Task: estimate the r2SCAN+rVV10 with HSE06 band edges result for P63/mcm Zr5Si3(10-10) on P4/nmm LaOCl(001) (remark: this method failed a lab check: a barrier's change between two metals on one substrate).
Answer: n-type Schottky barrier 0.844 eV and p-type Schottky barrier 4.76 eV

Q: What does r2SCAN with HSE06 band edges give for V2C on 3C-SiC(110) (remark: this method failed its lab check)?
A: The n-type Schottky barrier is 0.50 eV and the p-type Schottky barrier is 1.72 eV.

Q: What does r2SCAN+rVV10 with HSE06 band edges give for tetragonal RuO2(101) on hexagonal CdSe(10-10) (remark: this method failed a lab check: a barrier's change between two metals on one substrate)?
A: The n-type Schottky barrier is 0.71 eV and the p-type Schottky barrier is 0.74 eV.

Q: What does r2SCAN+rVV10 with HSE06 band edges give for ML BiOBr/Ti(10-11) (remark: the sheet didn't stay whole; this method failed a lab check: a barrier's change between two contacts, against spectra)?
A: The n-type Schottky barrier is 0.135 eV and the p-type Schottky barrier is 2.98 eV.